Compound, Space group, Method, Result
Ta6NiAs2, P-62m, PBEsol+DMFT, Sommerfeld constant 17.082 mJ/(mol K²)
Mg2HfCo9, R-3m, r2SCAN meta-GGA, convex hull distance ΔE_hull 52 meV/atom; cohesive energy Ec 4.39 eV/atom; total density of states (TDOS) at EF 0.89 per eV per atom; γ_band 25.3 mJ/(mol K²); ρ_calc 8.10 g/cm³; DFT+SOC formation energy -0.034 eV/atom
Ba4Ga5, P6_3/mmc, r2SCAN meta-GGA, convex hull distance ΔE_hull 41 meV/atom; cohesive energy Ec 2.96 eV/atom; total density of states (TDOS) at EF 0.49 per eV per atom; γ_band 10.35 mJ/(mol K²); ρ_calc 5.43 g/cm³
RuSbO4, I4_1md, r2SCAN meta-GGA, isochoric heat capacity CV at T = 50 K 9.6 J/(mol K); isochoric heat capacity CV at T = 100 K 37.2 J/(mol K); isochoric heat capacity CV at T = 200 K 82.2 J/(mol K); isochoric heat capacity CV at T = 298 K 108.6 J/(mol K); isochoric heat capacity CV at T = 600 K 136.8 J/(mol K); isochoric heat capacity CV at T = 1000 K 144.6 J/(mol K)
La4GeSb2Te, P2/m, r2SCAN+rVV10, convex hull distance ΔE_hull 25 meV/atom; cohesive energy Ec 5.12 eV/atom; total density of states (TDOS) at EF 0.14 per eV per atom; γ_band 2.56 mJ/(mol K²); ρ_calc 6.18 g/cm³; DFT+SOC formation energy -1.487 eV/atom
BaBiO2I, Cmcm, r2SCAN meta-GGA, vibrational entropy S_vib at T = 50 K 32.5 J/(mol K); vibrational entropy S_vib at T = 100 K 75.0 J/(mol K); vibrational entropy S_vib at T = 200 K 136.5 J/(mol K); vibrational entropy S_vib at T = 298 K 179.0 J/(mol K); vibrational entropy S_vib at T = 600 K 261.0 J/(mol K); vibrational entropy S_vib at T = 1000 K 323.5 J/(mol K)
MoNi5, P-62m, r2SCAN meta-GGA, convex hull distance ΔE_hull 44 meV/atom; cohesive energy Ec 4.81 eV/atom; total density of states (TDOS) at EF 1.09 per eV per atom; γ_band 15.42 mJ/(mol K²); ρ_calc 9.64 g/cm³
HgMoNiIr, I4/mmm, PBEsol+DMFT, Sommerfeld constant 5.780 mJ/(mol K²)